DFT results

- La2NiIr (P21/m): r2SCAN formation energy -0.56 eV/atom
- Nb2PdSi2 (Immm, #71): RPA@r²SCAN formation energy -0.66 eV/atom
- Y8Pt3Se4S (R-3m, #166): r2SCAN formation energy -1.77 eV/atom
- Pb4HgO5 (I4/m, #87): PBEsol formation energy -0.86 eV/atom